formula, space group, case, functional, remark, "S (600 K, doping 1e+18 cm⁻³) [μV/K]", "S (600 K, doping 1e+19 cm⁻³) [μV/K]", "S (600 K, doping 1e+20 cm⁻³) [μV/K]", "S (600 K, doping 1e+21 cm⁻³) [μV/K]"
KH2PO4, P-1, holes, r2SCAN with spin–orbit coupling, "The holes are so heavy that they may hop rather than move in bands, which the calculation assumes", 783, 585, 386, 186
Cr2SrRb2O8, R-3m, electrons in the conduction band, r2SCAN with spin–orbit coupling, -, -795, -596, -398, -200
TiSrGe2O7, C2, valence-band holes, r2SCAN with spin–orbit coupling, -, 779, 581, 384, 197
LiLa2NbO6, P21/c, holes, HSE06 with spin–orbit coupling, -, 828, 629, 431, 232